Q: What does r²SCAN give for CoPd7Si4 (P-6)?
A: The unit cell volume is 502.2 Å³ and the number of formula units Z is 3.

Task: estimate the HSE06 result for Mn16SiGe (C2/m).
Answer: cell volume V (36 atoms) 378.2 Å³

Task: estimate the r²SCAN result for tin carbide (SnC) (R3m).
Answer: unit cell volume (hexagonal axes, 54 atoms) 868.7 Å³ and volume per atom 16.09 Å³

Q: What does vdW-DF-cx give for SrSn2P2 (R-3m)?
A: The unit cell volume (hexagonal axes, Z = 3) is 383.4 Å³.

Q: What does PBEsol give for Pd6Ge2Si (P-6)?
A: The cell volume is 130.6 Å³ and the number of atoms in the cell is 9.

Q: What does optB86b-vdW give for PaGeTe (P4/nmm)?
A: The unit cell volume (6 atoms) is 148.9 Å³ and the volume per atom is 24.82 Å³.

Task: estimate the r2SCAN+rVV10 result for HfTi4Zn5 (P4/mmm).
Answer: volume of the conventional unit cell 155.4 Å³ and number of formula units Z 1

Task: estimate the MACE-MPA-0 (machine-learned potential) result for zinc(II) selenide (ZnSe) (P63mc).
Answer: cell volume V 475.1 Å³ and number of formula units Z 10

Task: estimate the PBE result for TiNb (R-3m).
Answer: cell volume (hexagonal axes, 6 atoms) 107.9 Å³

Task: estimate the SevenNet-l3i5 (machine-learned potential) result for CaNiGa2 (Cmcm).
Answer: volume of the conventional unit cell 292.2 Å³ and number of atoms in the cell 16

Task: estimate the r²SCAN result for Mn2FeSn (Imm2).
Answer: cell volume V (Z = 2) 122.7 Å³

Q: What does MS-B86bl give for BaIn2 (P6/mmm)?
A: The unit-cell volume is 110.0 Å³ and the number of atoms in the cell is 3.

Q: What does PBEsol give for CoMoAs2 (P63/mmc)?
A: The unit cell volume is 116.4 Å³ and the number of formula units Z is 2.

Task: estimate the rev-vdW-DF2 result for silver tetrachloroaurate (AgAuCl4) (P21/c).
Answer: volume of the conventional unit cell 284.9 Å³, number of atoms in the cell 12 and volume per atom 23.74 Å³

Q: What does r²SCAN give for Cr3N (C2221)?
A: The volume of the unit cell (Z = 4) is 183.8 Å³.

Q: What does LDA give for Ge2Sb2Te3S2 (Cm)?
A: The volume of the conventional unit cell is 488.2 Å³ and the number of atoms in the cell is 18.

Q: What does r²SCAN give for Er3AsS2 (Immm)?
A: The cell volume V (12 atoms) is 256.2 Å³.

Task: estimate the PBEsol result for InGe2Sb (I-42d).
Answer: cell volume 461.9 Å³, number of atoms in the cell 16 and volume per atom 28.87 Å³

Q: What does LDA give for BaMgAu2 (R-3m)?
A: The volume of the unit cell (hexagonal axes) is 303.5 Å³, the number of atoms in the cell is 12 and the volume per atom is 25.29 Å³.

Task: estimate the r2SCAN+rVV10 result for KSbS2 (C2/c).
Answer: cell volume V 458.4 Å³ and number of atoms in the cell 16

Q: What does MACE-MPA-0 (machine-learned potential) give for In4Al3N2Sb5 (R3m)?
A: The cell volume (hexagonal axes, 42 atoms) is 1140 Å³ and the volume per atom is 27.15 Å³.

Task: estimate the r²SCAN result for Co5B16 (Pmma).
Answer: volume of the conventional unit cell (42 atoms) 300.3 Å³

Q: What does WC give for Ba5CuZn4 (P4/mmm)?
A: The unit cell volume is 293.7 Å³ and the number of formula units Z is 1.

Task: estimate the PET-OMat-S (machine-learned potential) result for MgPtAs (F-43m).
Answer: unit cell volume (12 atoms) 230.1 Å³ and volume per atom 19.18 Å³